DFT results

[r2SCAN] Li3TlZn4F12 [Im-3, cubic]: energy above hull = 43 meV/atom, cohesive energy = 3.82 eV/atom, density = 5.30 g/cm³, formation energy with spin-orbit coupling = -2.652 eV/atom
[r²SCAN+rVV10] Y3ScO4Br4 [Amm2, orthorhombic]: energy above hull = 14 meV/atom, cohesive energy = 6.09 eV/atom, density = 4.90 g/cm³